Calculated properties

At the DFT (r2SCAN) level, ZrTi₆Bi₆ (P6/mmm, no. 191) (remark: metallic, and in good metals electrons carry most of the heat) shows a bulk-to-shear modulus ratio of 1.70, a longitudinal speed of sound of 4.15 km s⁻¹, a shear sound velocity of 2.38 km s⁻¹, an average speed of sound of 2.65 km s⁻¹, a TD of 283 K and a minimal lattice thermal conductivity (k_min) of 0.64 W/(m·K).
At the r2SCAN shifted to the HSE06 gap level, CaZn₇O₈ (P3m1, no. 156) shows an energy at which direct absorption first reaches 1 per micrometre of 2.83 eV, a computed excess of the optical onset over the energy gap of 0.01 eV, an energy at which direct absorption first reaches 10 per micrometre of 3.47 eV, a direct absorption coefficient at 589 nm of 0.00 per μm and an ideal PCE at 0.5 μm absorber thickness (direct transitions only) of 6.7 %.
At the r2SCAN, with independent particles level, CuRuO₄ (Pnc2, no. 30) shows an extinction coefficient κ of the film at a wavelength of 248 nm of 1.44 and an index of refraction of the film at 248 nm of 1.78.
At the hybrid DFT (HSE06) level, Caᵢ in CaSc₂O₄ (Cmcm, no. 63) (remark: further charges may be stable) shows an E(+2/+1) - E_VBM of 4.37 eV, an E_CBM - E(+2/+1) of 0.12 eV, an E(+1/0) - E_VBM of 4.46 eV and a donor ionization energy (+1/0) of 0.03 eV.
At the DFT (r2SCAN) level, Sr3C3Te (P-6m2) (remark: signs depend on the cell's orientation) shows a SHG coefficient d22 of -10.5 pm/V.
According to hybrid DFT (HSE06), K₄ZnP₂S₈ (P1̄, no. 2) has a computed E_gap of 3.53 eV.
According to r2SCAN+U, LaFe3(BO3)4 (R32) (at 600 K) has a 50% quantile of the κL-weighted phonon frequency distribution for a 100 nm grain size of 99 cm^-1 and a 90% quantile of the κL-weighted phonon frequency distribution for a 100 nm grain size of 267 cm^-1.
According to r2SCAN+rVV10 and r2SCAN, MgCd₄S₅ (R3m, no. 160) has a frequency of the strongest IR mode of 239 cm^-1, an IIR of the strongest band of 1410 km/mol, a sum of IR intensities of 2990 km/mol and a highest polar LO phonon frequency of 394 cm^-1.
According to DFT (r2SCAN), RbPaIrO6 (Imma) has a net magnetization of 0.00 μB per atom.
At the DFT (r2SCAN) level, LuNi₄Si (Cmmm, no. 65) shows a net magnetization of 0.00 μB per atom.
According to r2SCAN+rVV10, CaCuVTe₃ (P2₁/m, no. 11) has a Ca RMS displacement per axis at 0 K of 0.058 angstrom, a Cu RMS displacement per axis at 0 K of 0.055 angstrom, a V RMS displacement per axis at 0 K of 0.050 angstrom and a Te RMS displacement per axis at 0 K of 0.040 angstrom.
According to r2SCAN+rVV10 with HSE06 band edges, P-4m2 Ga2AsP(100) [zincblende (110)] on P4/nmm SnO(001) has a VBM of Ga₂AsP relative to SnO of -0.18 eV and a CBM of Ga₂AsP relative to SnO of 1.33 eV.
According to DFT (r2SCAN), LiLa₃HfTiO₉(102̄) surface (Pc, no. 7) has a surface energy γ of 1.10 J m⁻².
According to DFT (r2SCAN), Zr₂CoZn (P4/mmm, no. 123) has an imaginary part of the dielectric constant due to interband transitions at 3 eV of 16 and an imaginary part of the dielectric constant due to interband transitions at 5 eV of 8.8.
According to r2SCAN+rVV10, Mg₄TeSe₃(112̄0) surface (R3m, no. 160) has a surface ionisation energy of 5.91 eV.
At the GW (G₀W₀@r2SCAN) level, chalcopyrite LiInSe₂ shows a computed E_gap of 3.01 eV. In the lab, LiInSe2 (Pna21) shows a band gap of 2.86 eV.
At the DFT (r2SCAN) level, CaIrAuGa2 (P4/nmm) shows a N(EF) of 0.44 per eV per atom.
At the DFT (r2SCAN) level, LiURuO₆ (P3̄1c, no. 163) shows an electron density-of-states effective mass of 7.5 m0, a CB effective density of states at 300 K of 5.2e+20 per cm³, an energy offset of the next same-spin conduction band of 0.00 eV, a hole effective mass mh* of 4.2 m0, a m*_DOS,h of 12 m0 and a VB effective density of states at 300 K of 1e+21 per cm³.
According to DFT (r2SCAN), Pt substituting for Co (next to 4 Co, 4 Ru and 4 Ta) in Ta2Ru3Co3 (P4mm) (1 in 12) has a DOS near EF (about ±0.4 eV) of 0.974 states/eV per atom.
At the DFT (r2SCAN) level, La₃BiThO₄Te (P4mm, no. 99) (temperature: 300) shows a lattice contribution to the thermal conductivity at 300 K, maximized over direction (Boltzmann equation, r2SCAN functional) of 7.65 W/(m·K), a directionally averaged lattice thermal conductivity κl at 300 K for a monoisotopic composition (Peierls–Boltzmann equation, r2SCAN) of 5.96 W/(m·K), a 4ph scattering rate Γ_4ph normalised by the total rate for heat-carrying modes at 300 K (BTE with r2SCAN force constants) of 9.1 %, a phonon MFP at 50% of cumulative κL at 300 K from the Boltzmann transport equation with r2SCAN of 24.3 nm, a lattice thermal conductivity along the a axis at 300 K from the Boltzmann transport equation with r2SCAN of 7.65 W/(m·K) and a component of the lattice thermal conductivity tensor along b at 300 K (DFT-r2SCAN, BTE) of 7.65 W/(m·K).
At the r2SCAN shifted to the HSE06 gap level, colemanite (CaB₃O₄(OH)₃·H₂O) shows a refractive index at 589 nm in a direction 27° from the a axis of 1.58, a b-axis refractive index at 589 nm of 1.59 and a refractive index (589 nm, 49° from c) of 1.62. Measurements on it find a refractive index of 1.592 (colemanite, at 589 nm).
According to DFT (r2SCAN), SrNiRhCu (R3m, no. 160) (remark: metallic, and in good metals electrons carry most of the heat) has a bulk-to-shear modulus ratio of 2.38, a longitudinal speed of sound of 4.33 km s⁻¹, a shear sound velocity of 2.25 km s⁻¹, an average speed of sound of 2.52 km s⁻¹, a TD of 278 K and a minimal lattice thermal conductivity (k_min) of 0.67 W/(m·K).
At the r2SCAN+rVV10 level, Fr₂SnCl₄ (I4/mmm, no. 139) shows a mn* parallel to the (001) plane of 0.24 m0 and an electron effective mass me* along the c direction of 4.6 m0.
According to DFT (r2SCAN), WReSi (Pnma) has a net magnetization of 0.00 μB per atom.
According to r2SCAN+rVV10, amorphous As47Se53 (remark: a learned potential made the glass) has an average BEC of As of 1.34 e and an average BEC of Se of -1.19 e.
According to DFT (r2SCAN), CaZnAsF (P4/nmm, no. 129) has a mean Ca on-site force constant of 84 N/m, a mean Zn on-site force constant of 83 N/m, a mean As on-site force constant of 119 N/m and a mean F on-site force constant of 79 N/m.
At the DFT (r2SCAN) level, Sr₂MoO₅ (P1, no. 1) shows an average energy of the polar longitudinal-optic modes of 49 meV.
According to r2SCAN+rVV10, Va_Al⁰ in CuAlCr₄Te₈ (F4̄3m, no. 216) (Al-rich) has a formation energy before geometry optimization of 1.74 eV.
At the DFT (r2SCAN) level, Ac₂AuO₂ (I4/mmm, no. 139) shows an Au 5d PDOS at EF (states/eV/Au atom) of 0.026, an Ac 6d PDOS at EF (states/eV/Ac atom) of 0.40, an Ac 5f PDOS at EF (states/eV/Ac atom) of 0.097 and an O 2p PDOS at EF (states/eV/O atom) of 0.035.
At the DFT-PBEsol level, MnSTe (F4̄3m, no. 216) shows a wavenumber of the lowest-lying optical phonon at the Brillouin zone centre (negative if imaginary) of 103.4 cm^-1.
According to r2SCAN+rVV10, MgF₂(100) covered by AgLaOS(001) has a shortest interatomic distance across the interface of 2.45 angstrom.
At the hybrid DFT (HSE06) level, BaCaFeF₇ (P2₁/c, no. 14) shows a computed Eg^dir of 5.25 eV.